r2SCAN predicts that triclinic Lu8Al7SbO24 [P-1] has a unit cell volume (40 atoms) of 418.8 Å³.

r2SCAN predicts that orthorhombic indium gallium nitride (In4GaN5) [Cmc2_1] has a unit cell volume (40 atoms) of 585.2 Å³.

PET-OMat-S (machine-learned potential) predicts that CaSnF6 [P312] has a unit-cell volume of 129.3 Å³ and a number of atoms in the cell of 8.

PBEsol gives hexagonal barium titanium sulfide [P6_3/mmc] a unit-cell volume (Z = 2) of 219.8 Å³.

r2SCAN predicts that VNb2Pt [P42/mmc] has a conventional cell volume (Z = 2) of 130.3 Å³ and a volume per atom of 16.28 Å³.

LDA predicts that cubic aluminum gallium antimonide (AlGa3Sb4) [P-43m] has a unit cell volume of 222.6 Å³ and a number of formula units Z of 1.

r2SCAN predicts that orthorhombic Mg3B2N4 [Ibam] has a volume of the conventional unit cell (36 atoms) of 520.9 Å³.

r²SCAN+rVV10 gives BiSnCl5 [C2] a unit cell volume of 730.5 Å³ and a number of atoms in the cell of 28.

r2SCAN predicts that LuVGe [I4/mmm] has a cell volume (Z = 4) of 230.5 Å³.

HSE06 gives RbKSe [Pnma] a cell volume (Z = 4) of 439.2 Å³ and a volume per atom of 36.60 Å³.

r2SCAN predicts that trigonal Si5O(AsO4)6 [P-31c] has a unit cell volume of 962.6 Å³ and a number of formula units Z of 2.

GAM gives BaVF6 [R-3] (remark: doubtful) a unit cell volume (hexagonal axes) of 353.7 Å³ and a number of formula units Z of 3.

r2SCAN predicts that monoclinic NaCaGeO3(OH) [P2_1] has a unit cell volume (Z = 2) of 198.2 Å³ and a volume per atom of 12.39 Å³.

PBEsol predicts that TlGaSeTe [P4mm] has a cell volume (Z = 1) of 101.3 Å³.

r2SCAN predicts that Y16Hf15ZrO56 [R-3m] has a unit-cell volume (hexagonal axes, 264 atoms) of 3432 Å³ and a volume per atom of 13.00 Å³.

EAM (force field) gives trigonal intermetallic Fe3Co3NiPd2 [P31m] a volume of the unit cell (9 atoms) of 110.0 Å³.

WC predicts that tetragonal intermetallic Hf3TiFe4 [P4/mmm] has a unit cell volume of 115.4 Å³ and a number of formula units Z of 1.

r²SCAN+rVV10 gives monoclinic CaPb2O2Br2 [C2/m] a cell volume of 332.8 Å³ and a number of formula units Z of 2.

r2SCAN predicts that rhombohedral BeGaAsTe [R3m] has a unit cell volume (hexagonal axes, 12 atoms) of 272.8 Å³.

PBEsol gives tetragonal intermetallic Li2Co2Ga3 [I4/mmm] a conventional cell volume of 182.4 Å³ and a number of atoms in the cell of 14.

r2SCAN predicts that cubic calcium magnesium oxide (Ca3MgO) [Pm-3m] has a unit cell volume of 122.0 Å³ and a number of atoms in the cell of 5.

HISS predicts that α-PbO2-type tin dioxide [Pbcn] has a unit-cell volume of 138.6 Å³ and a number of formula units Z of 4.

r²SCAN+rVV10 gives rhombohedral SmH2I [R-3m] a volume of the unit cell (hexagonal axes, Z = 6) of 447.8 Å³.

r²SCAN+rVV10 gives monoclinic mercury rhenium fluoride (Hg3ReF6) [C2/m] a volume of the unit cell (20 atoms) of 326.2 Å³.

HSE06 predicts that tetragonal Ag2CdSiTe4 [I-42m] has a conventional cell volume (16 atoms) of 507.0 Å³.

r²SCAN+rVV10 gives monoclinic cesium copper neptunium chloride (Cs3Cu2NpCl9) [C2/m] a unit cell volume (30 atoms) of 820.5 Å³.

PBEsol gives orthorhombic intermetallic Ni2CuAgIn2 [Amm2] a volume of the unit cell of 203.7 Å³ and a number of atoms in the cell of 12.

PBEsol+D3(BJ) gives orthorhombic silicon diselenide [Ibam] (remark: doubtful: it relaxed to a cell whose proportions differ from the given one's by over 8%) a volume of the conventional unit cell of 296.6 Å³, a number of atoms in the cell of 12 and a volume per atom of 24.71 Å³.

HSE06 predicts that SbPO4 [P21/m] has a volume of the unit cell of 175.6 Å³ and a number of atoms in the cell of 12.

r²SCAN+rVV10 predicts that rhombohedral AuScNI [R3m] has a unit cell volume (hexagonal axes) of 228.3 Å³ and a number of atoms in the cell of 12.

HSE06 gives orthorhombic barium tetratitanate [Pmmn] a conventional cell volume of 346.4 Å³, a number of formula units Z of 2 and a volume per atom of 12.37 Å³.

r²SCAN+rVV10 gives TiGe2N4 [Pnma] a conventional cell volume of 338.5 Å³, a number of atoms in the cell of 28 and a volume per atom of 12.09 Å³.